r²SCAN+rVV10 run on Rb2K4Co2O5 (P4_2/mnm) finished: magnetic moment = 0.00 μB per formula unit
r²SCAN run on Fe4Ir4B (P4/mmm) finished: magnetic moment = 0.00 μB per formula unit
PBE run on TiIrAl (Pnma) finished: magnetic moment = 0.00 μB per formula unit
r²SCAN run on Cu3InCr8S16 (R3m) finished: magnetic moment = 22.01 μB per formula unit
r²SCAN run on Ba2CaLaBi3 (P2_13) finished: magnetic moment = 0.00 μB per formula unit
r²SCAN run on YFe4Si2 (Pnnm) finished: magnetic moment = 9.16 μB per formula unit
TPSS run on SrFe2ZrO6 (P4/mmm) (remark: another spin order may be lower) finished: magnetic moment = 2.23 μB per formula unit
r²SCAN run on TiTa2Fe3 (P4/mmm) (remark: doubtful: a reported test of magnetic order or of stability may not show what is said of it) finished: magnetic moment = 2.06 μB per formula unit